Computed values

orthorhombic ScSi(010)/tetragonal ZnSnAs2(110) interface / r²SCAN+rVV10 / minimum interfacial distance 2.60 Å / interface dipole -1.98 eV
TiSi2(021) (Cmcm)/orthorhombic GeSe(100) interface / r²SCAN+rVV10 / minimum interfacial distance 2.35 Å / interface dipole 0.46 eV
fcc Au(100)/cubic CaTe(100) interface / r²SCAN+rVV10 / minimum interfacial distance 2.87 Å / interface dipole 1.58 eV
tetragonal ZrH2(101)/cubic BAs(111)B interface / r²SCAN+rVV10 / minimum interfacial distance 2.36 Å / interface dipole -0.71 eV